- Al2SnCl8 (C2/c): HSE06 calculated band gap 4.99 eV
- BiGe3Sc8Te4 (#166): r²SCAN colour CIELAB (L*) 69, colour CIELAB (a*) 6, colour CIELAB (b*) 1, colour CIELAB (C*) 6